First-principles data

r2SCAN predicts that rhombohedral HfS8Sc3Tl3 in R-3m, #166 has an E_above_hull of 0.0 meV atom⁻¹, a cohesive energy Ec of 4.87 eV per atom, a density of 5.35 g/cm³ and a heat of formation with spin-orbit effects included of -1.619 eV per atom.
r2SCAN gives rhombohedral Hf15O56SbY16 in R-3m, #166 a net magnetic moment μ of 0.00 μ_B/atom.
r2SCAN+rVV10 gives C12H22BN in P21 a NN C–H separation of 1.09 Å, a NN H–B separation of 1.22 Å, a NN C–N separation of 1.50 Å and a shortest C–C distance of 1.51 Å.
r2SCAN gives orthorhombic AlIn2O4 in Cmcm, #63 a net magnetic moment μ of 0.00 μ_B/atom.
r2SCAN predicts that hexagonal CuSb in P63/mmc, #194 has a density of states at the Fermi energy including spin-orbit interaction of 0.44 per eV per atom.
r2SCAN gives trigonal CuMnNaSe2 in P3m1, #156 a net magnetic moment μ of 0.00 μ_B/atom.
r2SCAN gives Li2CuBr2Cl in Cmc21 a splitting of the top two valence bands of 0.00 eV.
HSE06 predicts that tetragonal PSiV in P4/nmm, #129 has an average DOS within approximately ±0.2 eV of the Fermi level of 0.101 states/eV per atom.
r2SCAN predicts that monoclinic As3H2LiO9 in P21/c, #14 has a Vzz at the Li nucleus of -0.101 ×10²¹ V/m², a ηQ(Li) of 0.48, an absolute value of the nuclear quadrupole coupling constant of lithium of 0.098 MHz and a maximum lithium nuclear quadrupole resonance (NQR) frequency of 0.051 MHz.
r2SCAN predicts that trigonal Be2H8LiNp in P-3m1, #164 has an on-site magnetic moment m_Np of 3.27 μ_B.
MS2 predicts that Ge_Pb (site 5 of 6) in monoclinic Pb6S2Se3Te in Pm, #6 (1 out of 12) (remark: doubtful: it includes the strain energy of another functional's geometry) has a substitution energy E_sub of 0.96 eV.
r2SCAN gives CaNi2Al2 in P4/nmm a Vzz at the Ca nucleus of 0.60 ×10²¹ V/m², a ηQ(Ca) of 0.00, an absolute value of the nuclear quadrupole coupling constant of calcium of 0.593 MHz and a maximum calcium nuclear quadrupole resonance (NQR) frequency of 0.127 MHz.
r2SCAN+U predicts that olivine-type lithium cobalt(II) phosphate has an effective mass of electrons along the crystallographic b axis of 10 m_e and an electron effective mass along a of 21 m_e.
r2SCAN predicts that orthorhombic La2Ni2Zn in Immm, #71 has a product of resistivity and electron mean free path along the least favourable axis of 25.0 ×10⁻¹⁶ Ω m².
HSE03 predicts that L12 trinickel aluminide has an average DOS within approximately ±0.2 eV of the Fermi level of 0.255 states/eV per atom, a spin polarization around the Fermi energy of 14.12 %, an isotropic shear modulus μ (Hill approximation) of 83.87 GPa, a Young's modulus (Voigt–Reuss–Hill average) of 217.5 GPa, a C11 of 234.7 GPa and a C12 of 150.1 GPa. When it is measured, the shear modulus is 77.8 GPa (L1_2), the Young's modulus is 201 GPa (γ', polycrystalline average), the C11 is 230 GPa (L1_2, extrapolated to 0 K) and the C12 is 149 GPa.
HSE06 gives (NH4)2Co(SO4)2·6H2O in P21/c a theoretical smallest direct gap of 5.08 eV.
r2SCAN predicts that c-boron monoarsenide has an average self-force constant of B of 268 N/m and an average self-force constant of As of 321 N/m.
r2SCAN gives hexagonal Ba2In12Pd7 in P-6, #174 a mean Bader effective charge QB of Ba of 1.25 e, a mean Bader effective charge QB of Pd of -0.86 e and a mean Bader effective charge QB of In of 0.30 e.
r2SCAN gives monoclinic Au3Si2Y2 in C2/m, #12 a plasma energy ħω_p of 3.41 eV, a vF,rms of 5.52 ×10⁵ m/s, a ρ0λ product of 23.9 ×10⁻¹⁶ Ω m², a minimum plasma energy ħω_p of 2.33 eV, a max. plasma freq. of 4.01 eV and a figure of merit ρλ along the optimal transport axis of 17.1 ×10⁻¹⁶ Ω m².
r2SCAN predicts that hexagonal C2InSiZr4 in P-6m2, #187 has a formation energy per atom of -0.83 eV per atom.
r2SCAN+rVV10 shifted to the HSE06 gap predicts that monoclinic Br4C4S in Pc, #7 has a direct absorption onset at α = 1 μm⁻¹ of 4.09 eV, a theoretical excess of the optical onset over the energy gap of 0.22 eV, a direct absorption onset at α = 10 μm⁻¹ of 4.42 eV, a coefficient of direct absorption for 589 nm light of 0.00 per μm and a maximum theoretical PV efficiency for a 0.5-micrometer-thick absorber (direct absorption only) of 0.0 %.
r2SCAN+D4 predicts that MAX-phase AlNTi2 has a formation energy per atom of -1.33 eV per atom.
HSE06 predicts that neutral V_Te (site 3 of 4) in monoclinic Cd3Te4Zn in Pm, #6 (32-atom cell, μi = μi(pure element)) (remark: doubtful: it includes the strain energy of another functional's geometry) has a formation energy E_f of 2.89 eV.
r2SCAN predicts that orthorhombic Ca5Ga2P6 in Pbam, #55 has a m*h,∥c of 0.23 m_e, a mh* (∥ b) of 1.7 m_e and a hole effective mass along a of 47 m_e.
r2SCAN predicts that tetragonal Ag4Te in I4/m, #87 has an imaginary part of the interband dielectric function at 3 eV of 11 and an imaginary part of the interband dielectric function at 5 eV of 6.8.
HISS+SOC gives tetragonal AuI2Rb3 in I4/mmm, #139 a lowest optical phonon frequency at Γ (imaginary shown as negative) of 18.88 cm^-1.
r2SCAN+rVV10 predicts that triclinic C2GeN2Se2 in P-1, #2 has a formation energy per atom of 0.31 eV per atom.
r2SCAN predicts that orthorhombic Ir2TaW in Pmma, #51 has a number of electrons in occupied 5d states per Ta atom of 3.9, an EF-referenced center of mass of the occupied Ta 5d partial DOS of -3.13 eV, a number of electrons in occupied 5d states per W atom of 4.9, an EF-referenced center of mass of the occupied W 5d partial DOS of -3.18 eV, a number of electrons in occupied 5d states per Ir atom of 7.9 and an EF-referenced center of mass of the occupied Ir 5d partial DOS of -3.56 eV.
r2SCAN+DMFT at 600 K with a fixed double counting gives tetragonal CoV in I41/amd, #141 (double counting: fixed, bands: r2scan, kelvin: 600) a percentage of magnetic-ion-derived states at the poorer edge of the DMFT gap Eg, reported as 0 if Eg is zero or set by a wide band of 0.00 %.
r2SCAN+U shifted to the HSE06 gap gives orthorhombic AgCrO4Pd in Imma, #74 a static refractive index n(0) of 3.01, an electronic dielectric constant of 9.06, a n(589 nm) of 3.91, an optical birefringence (λ → ∞) of 0.104, a double refraction for 589 nm light of 0.454 and a direct absorption onset at α = 1 μm⁻¹ of 1.60 eV.
HSE06 gives orthorhombic La2Se5U in Pnma, #62 a theoretical smallest direct gap of 1.52 eV.
r2SCAN+rVV10 predicts that monoclinic HSe2Te in C2/m, #12 has a reflectance at a wavelength of 450 nm of 66 %, a reflectance at a wavelength of 550 nm of 66 %, a reflectance at a wavelength of 633 nm of 65 % and a reflectance at a wavelength of 650 nm of 64 %.